Q: What does DFT-LDA give for ZrHfI8 in P2?
A: The unit-cell volume is 365.4 Å³, the number of formula units Z is 1 and the volume per atom is 36.54 Å³.

Q: What does r²SCAN+rVV10 give for SnAl4Sb2Te in I-4?
A: The unit-cell volume is 473.6 Å³ and the number of formula units Z is 2.

Task: estimate the MS-PBEl result for TiWHfN3 in P-3m1.
Answer: unit-cell volume (Z = 2) 124.8 Å³

Task: estimate the GFN1-xTB (tight binding) result for In5P4As in Imm2.
Answer: unit-cell volume 537.3 Å³ and number of formula units Z 2